DFT results

r²SCAN run on Ca3Zn4Ga7 (space group Immm) finished: average volume per atom = 18.8 Å³/atom
r²SCAN run on Mg2Pt (space group P-62m) finished: average volume per atom = 18.1 Å³/atom
r²SCAN run on Al3Pt2Th (space group P6/mmm) finished: average volume per atom = 18.2 Å³/atom
r²SCAN run on Pb2GeF8 (space group C2/m) finished: average volume per atom = 15.6 Å³/atom